Calculated properties

1. YLaAs₂ [P4/mmm]: r2SCAN+rVV10 interband imaginary permittivity ε″ at 3 eV 9.4, interband imaginary permittivity ε″ at 5 eV 10